Calculated properties

When Tl2InPaTe4 (thallium indium protactinium telluride) (P2/m) is calculated with r2SCAN+rVV10, the total magnetic moment is 0.00 μB/formula unit.
When SnSeS (P2_1/m) is calculated with DFT-r2SCAN, the total magnetic moment is 0.00 μB/formula unit.
We ran DFT-r2SCAN on Gd5Te7 (gadolinium telluride) (C2/m) (remark: the magnetic order is undecided) and found that its total magnetic moment is 0.00 μB/formula unit.
When CuMn4O8 (C2/m) is calculated with r2SCAN+U, the total magnetic moment is 13.0 μB/formula unit.
We ran DFT-r2SCAN on the Li-Mg-Ga compound LiMgGa4 (P-6m2) and found that its total magnetic moment is 0.00 μB/formula unit.
When CoNi14As (cobalt nickel arsenide) (Amm2) is calculated with DFT-r2SCAN, the total magnetic moment is 10.84 μB/formula unit.
We ran DFT-PBEsol on Cu2Mn3VO8 (copper manganese vanadium oxide) (R-3m) (remark: another spin order may be lower) and found that its total magnetic moment is 9.18 μB/formula unit.
When Th2Sb (thorium antimonide) (I4/mmm) is calculated with DFT-r2SCAN, the total magnetic moment is 0.00 μB/formula unit.
We ran DFT-PBEsol on the Fe-Co-Pt-Ni compound Fe2Co3PtNi2 (Cmmm) (remark: another spin order may be lower) and found that its total magnetic moment is 11.81 μB/formula unit.
When CuAuH2Se2 (P2/c) is calculated with r2SCAN+D4, the total magnetic moment is 0.00 μB/formula unit.
We ran DFT-PBE on Li3BiO4 (lithium bismuth oxide) (P2/c) and found that its total magnetic moment is 0.00 μB/formula unit.
We ran PBE0 on Ni3SeO6 (R3) (remark: other calculations of this phase find no net moment) and found that its total magnetic moment is 2.0 μB/formula unit.
We ran DFT-r2SCAN on SrRu2O4 (strontium ruthenium oxide) (I4/mmm) and found that its total magnetic moment is 0.00 μB/formula unit.
We ran DFT-r2SCAN on Nd3CuGe2 (Pnma) (remark: 4f moments left out) and found that its total magnetic moment is 1.8 μB/formula unit.
When Zr3HfCr2N6 (zirconium hafnium chromium nitride) (P-62m) is calculated with DFT-PBEsol (remark: another spin order may be lower), the total magnetic moment is 2.26 μB/formula unit.
We ran r2SCAN+rVV10 on Li4CaLaSbTe2Se (P3m1) and found that its total magnetic moment is 0.00 μB/formula unit.
When VSn2Se6 (vanadium tin selenide) (C2/m) is calculated with HSE06+D3(BJ) (remark: another spin order may be lower), the total magnetic moment is 1.12 μB/formula unit.
We ran r2SCAN+U+rVV10 on columbite-type NiV2O6 (Pbcn) (remark: the magnetic order is undecided) and found that its total magnetic moment is 2.00 μB/formula unit.
We ran rVV10+SOC on VS2 (vanadium sulfide) (P6_3mc) (remark: other calculations of this phase find no net moment) and found that its total magnetic moment is 0.53 μB/formula unit.
We ran DFT-r2SCAN on the Hf-V-Ga compound HfVGa (I4/mmm) and found that its total magnetic moment is 0.00 μB/formula unit.
We ran DFT-r2SCAN on hexagonal FeInO3 and found that its total magnetic moment is 0.00 μB/formula unit.
We ran PBE+U on Ag2Cr2MnO7 (silver chromium manganese oxide) (P-42_1m) (remark: another spin order may be lower) and found that its total magnetic moment is 7.00 μB/formula unit.
We ran DFT-r2SCAN on Li6SnGeSb6Te14 (R3) and found that its total magnetic moment is 0.00 μB/formula unit.
We ran mTASK on Gadox (Gd2O2S) (remark: other calculations of this phase find no net moment) and found that its total magnetic moment is 14.0 μB/formula unit.